DFT results

Crystal & Symmetry & Theory & Plasma frequency [eV] & Rms Fermi velocity [×10⁵ m/s] & Resistivity times mean free path [×10⁻¹⁶ Ω m²] & Lowest plasma frequency [eV] & Highest plasma frequency [eV] & Resistivity times mean free path along best axis [×10⁻¹⁶ Ω m²] \\
\hline
NiRhO2 & Pmmm & r²SCAN+U & 4.12 & 3.92 & 14.3 & 1.87 & 6.41 & 7.84 \\
Sr2GaGe & P2_1/m & r²SCAN & 2.11 & 3.21 & 38.1 & 1.16 & 2.67 & 24.8 \\